- Gd2Si2B3 in Immm: GGA-PBE calculated band gap 0.00 eV
- zinc-blende beryllium selenide in F-43m: PBEsol, at 300 K with vibrations volume at 300 K with vibrations by PBEsol 17.07 Å³ per atom
- Zn2SrO3 in Cmc21: GGA-PBEsol density 5.26 g/cm³
- GaMg3N in Pm-3m: GGA-PBEsol density 3.36 g/cm³, states at Fermi level 0.30 per eV per atom
- TcCdNa3O6 in C2: r²SCAN volume 13.1 Å³ per atom
- Al2EuLaO6 in R32: GGA-PBE bulk modulus 179 GPa
- ordered Ba0.5Sr0.5F2 in P4/mmm: GGA-PBEsol static dielectric constant 7.9
- ordered Mg0.125Zn0.875 in P-6m2: r2SCAN, for the best-conducting or the mean polarisation energy of the lowest plasmon for the best-conducting or the mean polarisation 12.70 eV